[r²SCAN] Cu4Cd2HfSnS8 (Amm2): unit cell volume = 676.3 Å³, number of formula units Z = 2
[r²SCAN] orthorhombic Nb2Ru3Pd3 (Pmmm): unit cell volume = 118.4 Å³, number of formula units Z = 1